Computed values

Within vdW-DF-cx, CsLu7S11 [Cmce] is found to have a unit cell volume (Z = 8) of 3733 Å³ and a volume per atom of 24.56 Å³.
Within PET-OMat-S (machine-learned potential), ErHf2Zr [Pmm2] is found to have a unit cell volume of 96.64 Å³ and a number of atoms in the cell of 4.
Si2GeO6 [C2] was studied in rigid-ion Morse (force field), where its unit cell volume (18 atoms) equals 247.4 Å³.
Hf3RuRh2 [P4/mmm] was studied in DFT (r2SCAN), where its unit cell volume equals 102.0 Å³ and its number of atoms in the cell equals 6.
Within DFT (r2SCAN), Hg7Ga11Ge7P25 [P1] is found to have a unit cell volume of 1069 Å³ and a number of atoms in the cell of 50.
Within r2SCAN+U, MnFe2TcO6 [R32] is found to have a unit cell volume (hexagonal axes) of 640.8 Å³ and a number of atoms in the cell of 60.
Within DFT (r2SCAN), MnSn2 [I4/mcm] is found to have a unit cell volume (12 atoms) of 254.6 Å³.
Within DFT (r2SCAN), Li3CoN2 [Ibam] is found to have a unit cell volume (24 atoms) of 214.6 Å³.
Within DFT (r2SCAN), V2AlC MAX phase is found to have a unit cell volume (8 atoms) of 94.61 Å³.
Within r2SCAN+rVV10, GaAlS3 [P31c] is found to have a unit cell volume (70 atoms) of 1414 Å³.
YFe4Cu2 [P42/mnm] was studied in DFT (r2SCAN), where its unit cell volume (14 atoms) equals 205.8 Å³.
Within DFT-PBE, GaAl5As5P [Cm] is found to have a unit cell volume of 441.6 Å³ and a number of formula units Z of 2.